Computed values

crystal  space group  case  functional  remark  formation energy [eV per atom]  experimental value
Ir0.5Ru0.5O2  P42/mnm  random mixed crystal  r²SCAN  -  -1.08  -
TbFe6Ge6  Cmcm  -  r²SCAN  -  -0.21  -
PrAuSn  P63mc  -  PBEsol  -  -0.80  -
YMnRh2  P4/mmm  -  WC  doubtful: it includes the strain energy of another functional's geometry  -0.40  -
inverse perovskite La3InO  -  -  SevenNet-l3i5 (machine-learned potential)  -  -1.46  -
CoNi2Ga3  P4/mmm  -  PBEsol  -  -0.38  -
TaW  Pm-3m  -  PET-MAD-S 1.6 (machine-learned potential)  -  -0.08  -
Ta2MoFe  Fm-3m  -  r²SCAN  -  -0.09  -
InS  R-3m  -  MS-B86bl  doubtful: it includes the strain energy of another functional's geometry  -0.47  InS (Pnnm): formation enthalpy = -0.7157 eV/atom (298.15 K)
ordered InAs0.4Sb0.6  R-3m  -  HSE06  doubtful: it includes the strain energy of another functional's geometry  -0.04  -
Ni5Be6  Immm  -  r²SCAN  -  -0.33  -
ScCl3  R-3  -  r2SCAN+rVV10  -  -2.51  formation enthalpy = -925.1 kJ/mol (298 K)